Computed values

We ran DFT (r2SCAN) on Ga₃Ni₆SiAs₂ [Pmn2₁] and found that its modulus of elasticity in shear is 61 GPa and its Young's modulus (Y) is 161 GPa.

We ran DFT (r2SCAN) on Cd₂Sm [P6/mmm] and found that its modulus of elasticity in shear is 30.3 GPa, its Young's modulus (Y) is 77.3 GPa, its Poisson coefficient is 0.27, its theoretical density is 8.28 g/cm³, its K is 52.9 GPa and its Ranganathan–Ostoja-Starzewski anisotropy index is 0.87.

When YbP5 [P21/m] is calculated with DFT (r2SCAN), the modulus of elasticity in shear is 36.0 GPa, the Young's modulus (Y) is 87.6 GPa, the Poisson coefficient is 0.22, the theoretical density is 4.51 g/cm³, the K is 45.5 GPa and the Ranganathan–Ostoja-Starzewski anisotropy index is 1.3.

We ran DFT-PBEsol on CaBC5 [Amm2] and found that its modulus of elasticity in shear is 89 GPa and its Young's modulus (Y) is 224 GPa.

When YSc2Zn [Immm] is calculated with DFT (r2SCAN), the modulus of elasticity in shear is 40.7 GPa, the Young's modulus (Y) is 99.5 GPa, the Poisson coefficient is 0.22, the theoretical density is 4.26 g/cm³, the K is 59.5 GPa and the Ranganathan–Ostoja-Starzewski anisotropy index is 0.26.

When Ti₄Li₃O₈ [Pmm2] is calculated with DFT (r2SCAN), the modulus of elasticity in shear is 115 GPa and the Young's modulus (Y) is 281 GPa.

When Sc₃SiS₂ [Immm] is calculated with DFT (r2SCAN), the modulus of elasticity in shear is 66 GPa and the Young's modulus (Y) is 160 GPa.

We ran DFT (r2SCAN) on In₅AgZr₆ [Cmmm] and found that its modulus of elasticity in shear is 47.1 GPa, its Young's modulus (Y) is 123 GPa, its Poisson coefficient is 0.30, its theoretical density is 7.89 g/cm³, its K is 102 GPa and its Ranganathan–Ostoja-Starzewski anisotropy index is 1.2.

We ran DFT (r2SCAN) on CuPt₅Pd₂ [I4/mmm] and found that its modulus of elasticity in shear is 71.8 GPa, its Young's modulus (Y) is 196 GPa, its Poisson coefficient is 0.36, its theoretical density is 17.6 g/cm³, its K is 236 GPa and its Ranganathan–Ostoja-Starzewski anisotropy index is 0.58.

We ran DFT (r2SCAN) on Sn3SbF9 [Pbcm] and found that its modulus of elasticity in shear is 10.3 GPa, its Young's modulus (Y) is 25.7 GPa, its Poisson coefficient is 0.25, its theoretical density is 4.75 g/cm³, its K is 16.2 GPa and its Ranganathan–Ostoja-Starzewski anisotropy index is 1.2.

We ran DFT (r2SCAN) on κ-Co3AlC [Pm-3m] and found that its modulus of elasticity in shear is 122 GPa, its Young's modulus (Y) is 310 GPa, its Poisson coefficient is 0.27, its theoretical density is 6.97 g/cm³, its K is 223 GPa and its Ranganathan–Ostoja-Starzewski anisotropy index is 0.28.

When Ti₃ScSrK₃O₁₀ [Pm] is calculated with DFT (r2SCAN), the modulus of elasticity in shear is 33 GPa and the Young's modulus (Y) is 86 GPa.

When Pd3Tl2S2 [R-3m] is calculated with DFT (r2SCAN), the modulus of elasticity in shear is 17.1 GPa, the Young's modulus (Y) is 46.9 GPa, the Poisson coefficient is 0.37, the theoretical density is 9.30 g/cm³, the K is 60.8 GPa and the Ranganathan–Ostoja-Starzewski anisotropy index is 0.67.

We ran r2SCAN+U on V₂CePbO₈ [I4̄m2] and found that its modulus of elasticity in shear is 34 GPa and its Young's modulus (Y) is 94 GPa.

When Pd₂Sc₇Se₂ [Imm2] is calculated with DFT (r2SCAN), the modulus of elasticity in shear is 38.9 GPa, the Young's modulus (Y) is 101 GPa, the Poisson coefficient is 0.30, the theoretical density is 5.00 g/cm³, the K is 84.4 GPa and the Ranganathan–Ostoja-Starzewski anisotropy index is 0.27.

When PdRhBa₂Ge [P4/nmm] is calculated with DFT (r2SCAN), the modulus of elasticity in shear is 16.3 GPa, the Young's modulus (Y) is 43.1 GPa, the Poisson coefficient is 0.32, the theoretical density is 6.30 g/cm³, the K is 38.9 GPa and the Ranganathan–Ostoja-Starzewski anisotropy index is 2.4.